Computed values

DFT-r2SCAN predicts that SrY3Te4 (Pm-3m, #221) has a width of the clear window above the lowest plasmon of 0.00 eV, a width of the hyperbolic range of photon energy of 0.00 eV, a chroma C* of 42, a lightness L* of 36, a redness a* of 38 and a yellowness b* of -18.
r2SCAN+rVV10 predicts that Ba2Pb(OH)6 (R-3, #148) has a nearest neighbours (O–H) of 0.98 Å, a nearest neighbours (Pb–O) of 2.55 Å and a nearest neighbours (Ba–O) of 2.68 Å.
DFT-r2SCAN gives the (11-2) surface of NdCuAg (C2/m) a surface energy of 1.00 J/m².
r2SCAN+rVV10 gives La3Zn2Sn2 (Immm, #71) a bulk modulus of 60 GPa.
DFT-r2SCAN predicts that BiGaCr2S6 (P21/m) (at 300 K) has a cubic forces at classical thermal displacements percent of harmonic of 16, a four phonon percent of heat carrying phonons scattering of 6 and a tunnelling percent of conductivity of 2.
DFT-r2SCAN gives Sc8PdZn2 (C2/m, #12) (remark: metallic, and in good metals electrons carry most of the heat) a bulk over shear modulus of 2.60, a longitudinal sound speed of 5.01 km/s, a transverse sound speed of 2.53 km/s, a mean sound speed of 2.83 km/s, a Debye temperature of 304 K and a minimum lattice thermal conductivity of 0.73 W/(m K).
r2SCAN+rVV10 gives melt-quenched amorphous Hf0.8La0.2O1.9 (remark: a learned potential made the glass; this method failed its lab check; its conductivities tend to be low) a Allen-Feldman thermal conductivity (100 K) of 0.410 W/(m K), a Allen-Feldman thermal conductivity (150 K) of 0.556 W/(m K), a Allen-Feldman thermal conductivity (200 K) of 0.664 W/(m K), a Allen-Feldman thermal conductivity (250 K) of 0.741 W/(m K), a Allen-Feldman thermal conductivity (400 K) of 0.863 W/(m K) and a Allen-Feldman thermal conductivity (500 K) of 0.900 W/(m K).
WC gives BaAgAuSiTe3Se (P1, #1) (remark: doubtful: it includes the strain energy of another functional's geometry) an energy of formation of -0.48 eV per atom.